Simulation summary

formula; theory; remark; vibrational entropy (300 K) [k_B per atom]; ZPE [meV per atom]
amorphous Ge28Sb27Te39Se6; r2SCAN+rVV10; a learned potential made the glass; 5.59; 20.2
amorphous In56Sn26Si18 oxide; r2SCAN+rVV10; a learned potential made the glass; 2.42; 71.2
amorphous Ge29As22Te49; r2SCAN+rVV10; a learned potential made the glass; 5.33; 22.7
non-crystalline 59TiO2-41BaO (mol%); r2SCAN+rVV10; a learned potential made the glass; 2.72; 64.4
a-Mg70Ag15Cu15; DFT (r2SCAN); a learned potential made the glass; 4.10; 31.9
non-crystalline Ge26Te67Se7; r2SCAN+rVV10; a learned potential made the glass; 5.68; 20.5
amorphous Sb60Se30Te10; r2SCAN+rVV10; a learned potential made the glass; 5.68; 19.4
non-crystalline Si0.64B0.36O0.496N0.882; r2SCAN+rVV10; a learned potential made the glass; 1.23; 120
non-crystalline 63HfO2-21.2Al2O3-15.8TiO2 (mol%); r2SCAN+rVV10; a learned potential made the glass; 2.10; 76.2
a-Mo79W21; DFT (r2SCAN); "a learned potential made the glass; some cells are partly ordered"; 4.14; 29.8
non-crystalline 30.9Al2O3-52.9HfO2-16.2Y2O3 (mol%); r2SCAN+rVV10; a learned potential made the glass; 2.15; 75.0
non-crystalline Si92H8 (2.207 g/cm3); r2SCAN+rVV10; a learned potential made the glass; 2.37; 69.4